## K2Lu4TaNbO12 (space group Cm)
PBE0+SOC results
volume of the unit cell: 540.9 Å³
number of formula units Z: 2

## cuprous aluminum chloride (space group P2/m)
PET-OMAD-S+D3(BJ) (machine-learned potential) results
unit cell volume (6 atoms): 116.0 Å³
volume per atom: 19.34 Å³